Calculated properties

r²SCAN run on BiGaF6 (R-3) finished: Bader volume averaged over Bi sites = 17.5 Å³, Bader volume averaged over Ga sites = 6.4 Å³, Bader volume averaged over F sites = 15.4 Å³
r2SCAN+U run on RbBa2Ni2F9 (R3m) finished: Bader volume averaged over Rb sites = 21.7 Å³, Bader volume averaged over Ba sites = 22.6 Å³, Bader volume averaged over Ni sites = 8.7 Å³, Bader volume averaged over F sites = 13.1 Å³
r²SCAN run on YFeC (P42/mmc) finished: Bader volume averaged over Y sites = 14.7 Å³, Bader volume averaged over Fe sites = 17.9 Å³, Bader volume averaged over C sites = 15.3 Å³
r2SCAN+U+rVV10 run on Fe(O2)F2 (P-1) finished: Bader volume averaged over Fe sites = 10.2 Å³, Bader volume averaged over O sites = 14.5 Å³, Bader volume averaged over F sites = 14.1 Å³
r²SCAN run on LaMgNiGe2 (P4/nmm) finished: Bader volume averaged over La sites = 22.2 Å³, Bader volume averaged over Mg sites = 7.2 Å³, Bader volume averaged over Ni sites = 14.7 Å³, Bader volume averaged over Ge sites = 27.0 Å³
r²SCAN run on Na2YNpO6 (P21/c) finished: Bader volume averaged over Na sites = 8.5 Å³, Bader volume averaged over Y sites = 12.5 Å³, Bader volume averaged over Np sites = 13.1 Å³, Bader volume averaged over O sites = 15.6 Å³
r²SCAN run on Sc12IrIn3 (P4/mmm) finished: Bader volume averaged over Sc sites = 16.1 Å³, Bader volume averaged over Ir sites = 37.7 Å³, Bader volume averaged over In sites = 40.5 Å³
r²SCAN run on BaMg6Ge2 (P4/mmm) finished: Bader volume averaged over Ba sites = 27.8 Å³, Bader volume averaged over Mg sites = 17.4 Å³, Bader volume averaged over Ge sites = 41.7 Å³
r2SCAN+rVV10 run on Tl2HgReCl8 (P-1) finished: Bader volume averaged over Tl sites = 29.5 Å³, Bader volume averaged over Hg sites = 25.9 Å³, Bader volume averaged over Re sites = 13.3 Å³, Bader volume averaged over Cl sites = 28.9 Å³
r²SCAN run on Nb2VW3Mo6 (Immm) finished: Bader volume averaged over Nb sites = 14.0 Å³, Bader volume averaged over V sites = 10.7 Å³, Bader volume averaged over W sites = 18.0 Å³, Bader volume averaged over Mo sites = 16.2 Å³
r2SCAN+rVV10 run on Sr2LaSnSe5 (Cmc21) finished: Bader volume averaged over Sr sites = 20.2 Å³, Bader volume averaged over La sites = 22.1 Å³, Bader volume averaged over Sn sites = 21.7 Å³, Bader volume averaged over Se sites = 35.3 Å³
r2SCAN+rVV10 run on C7H15B10CoS2 (P-1) finished: Bader volume averaged over Co sites = 12.8 Å³, Bader volume averaged over B sites = 6.0 Å³, Bader volume averaged over C sites = 10.5 Å³, Bader volume averaged over H sites = 9.6 Å³, Bader volume averaged over S sites = 28.9 Å³